Computed values

With DFT (r2SCAN), we obtain for the La-Ir-Zn compound LaIrZn (Pnma) a volume-normalised absorption cross-section of a small spherical particle in water over 400–700 nm of 13 μm²/μm³ and a volume-normalised absorption cross-section of a small spherical particle in water over 700–1350 nm of 5.4 μm²/μm³.
With DFT (r2SCAN), we obtain for TeSe2 (R-3) a ΔH_f of 0.01 eV per atom.
With r²SCAN, from the optical spectrum, we obtain for LiCu₂AlS₄ (lithium copper aluminum sulfide) (I-4) a ħω_p (Drude) of 2.47 eV.
With DFT (r2SCAN), we obtain for tetragonal indium sulfide an energy above the hull (EAH) of 0.0 meV/atom, a cohesive energy (E_coh) of 3.50 eV per atom and a ρ_calc of 4.50 g cm⁻³. Experiment gives it a cohesive energy of 3.45 eV per atom (heats of formation) and a density of 4.61 g/cm³ (β).
Calculations on LiSc₂NbN₄ (lithium scandium niobium nitride) (Fmm2) with DFT (r2SCAN) yield an energy above the hull (EAH) of 2 meV/atom, a cohesive energy (E_coh) of 6.06 eV per atom and a ρ_calc of 4.67 g cm⁻³.
Calculations on ScPTe (Pmm2) with r²SCAN+rVV10 yield a DOS(E_F) (with SOC) of 0.26 per eV per atom.
Calculations on Sr₂Pt₂Sb (strontium platinum antimonide) (C2/c) with r²SCAN+rVV10 (remark: metallic, and in good metals electrons carry most of the heat) yield a ratio of bulk to shear moduli (K/G) of 2.26, a compressional wave velocity of 3.60 km s⁻¹, a S-wave velocity V_S of 1.90 km s⁻¹, an average acoustic velocity of 2.12 km s⁻¹, a Debye temperature of 218 K and a minimum lattice contribution to the thermal conductivity of 0.49 W/(m K).
Calculations on C₁₀H₆O₄ (Fdd2) with r²SCAN+rVV10 yield an electron effective mass along the c axis of 3.0 mₑ, an electron m* (∥ b) of 9.4 mₑ and a m_e* along a of 39 mₑ.
Calculations on Cs2Ag2SrBr6 (C2/m) with r²SCAN+rVV10 yield a mean atomic volume of 36.8 Å^3/atom.
With DFT (r2SCAN), we obtain for AcCuOsO₆ (actinium copper osmium oxide) (P1) a ΔH_f of -1.75 eV per atom.
Calculations on MgPd4Ag (C2/m) with DFT (r2SCAN) yield a shortest Mg–Pd bond length of 2.70 angstrom and a shortest Pd–Ag bond length of 2.71 angstrom.
With hybrid DFT (HSE06), we obtain for PbGeSeO₆ (P312) a ΔH_f of -1.13 eV per atom.
With hybrid DFT (HSE06), we obtain for scheelite hafnium germanate a calculated E_g (direct) of 6.36 eV.
Calculations on amorphous GaScO3 on GaN with dielectric-dependent PBE0 (remark: a learned potential made the glass) yield a calculated dielectric film band gap (E_g) of 5.432 eV.
Calculations on valence-band holes in ordered LiTa₀.₂₅Nb₀.₇₅O₃ (R3) with r²SCAN + SOC yield a Seebeck coefficient α for a doping density of 1e+18/cm³ at 600 K of 855 μV/K, a Seebeck coefficient α for a doping density of 1e+19/cm³ at 600 K of 657 μV/K, a Seebeck coefficient α for a doping density of 1e+20/cm³ at 600 K of 459 μV/K and a Seebeck coefficient α for a doping density of 1e+21/cm³ at 600 K of 267 μV/K.
With r²SCAN+U, we obtain for CaNi₇Ge₁₂O₃₂ (Cm) a ΔH_f of -1.75 eV per atom.
Calculations on the Ta-Nb-Co compound Ta₆NbCo₆ (R-3m) with DFT (r2SCAN) yield a DOS(E_F) (with SOC) of 0.94 per eV per atom and a cohesive energy with SOC of 6.23 eV per atom.
With r²SCAN and HSE06, we obtain for Gd₁₁Y₅O₂₄ (gadolinium yttrium oxide) (C2) a square of the largest thickness-shear coupling factor k of 0.0 %, a largest effective transverse piezoelectric coefficient of a clamped film of 0.01 C/m2 and a maximum piezoelectric energy-harvesting figure of merit (FOM) of 0 GPa.
With DFT (r2SCAN), we obtain for Pd/Se site exchange in Pd₇Se₄ (palladium selenide) (P2₁2₁2) (charge: 0) an energy required to interchange two atoms on nearby lattice sites of 1.98 eV.
With r²SCAN+D3(BJ)-ATM, we obtain for ZrS2I2 (C2/m) a calculated band gap of 1.61 eV.
With DFT (r2SCAN), we obtain for the Zr-Pt-Cd compound ZrPt₆Cd (P4/mmm) a reflectance at a wavelength of 450 nm of 67 %, a reflectance at a wavelength of 550 nm of 61 %, a reflectance at a wavelength of 633 nm of 59 % and a reflectance at a wavelength of 650 nm of 58 %.
With r²SCAN+rVV10, we obtain for a-ZTO (Sn:Zn = 58:42) (remark: a learned potential made the glass; this method failed its lab check; its conductivities tend to be low) a k_AF (T = 100 K) of 0.463 W/(m K), a k_AF (T = 150 K) of 0.612 W/(m K), a k_AF (T = 200 K) of 0.714 W/(m K), a k_AF (T = 250 K) of 0.785 W/(m K), a k_AF (T = 400 K) of 0.895 W/(m K) and a k_AF (T = 500 K) of 0.928 W/(m K).
Calculations on Hg₂VO₃(AsO₄) (Cm) with DFT (r2SCAN) yield a mercury 5d occupation number per atom of 9.9, a barycentre of the filled part of the Hg 5d band referenced to the valence band edge E_v of -4.80 eV, a vanadium 3d occupation number per atom of 2.9, a barycentre of the filled part of the V 3d band referenced to the valence band edge E_v of -3.58 eV, an arsenic 4s occupation number per atom of 0.5 and a barycentre of the filled part of the As 4s band referenced to the valence band edge E_v of -9.22 eV.
With DFT (r2SCAN), we obtain for the Pd-Ag-Hg compound Pd₃AgHg₂ (Cmmm) an interband imaginary permittivity ε″ at 3 eV of 8.4 and an interband imaginary permittivity ε″ at 5 eV of 5.2.